Simulation summary

r2SCAN gives Nb₃Ti in Fm3̄m a ħω_p of 7.06 eV, an rms band velocity at the Fermi level of 4.90 ×10⁵ m/s, a bulk resistivity × electron mean free path of 5.14 ×10⁻¹⁶ Ω m² and a current spin polarisation P of 13 %.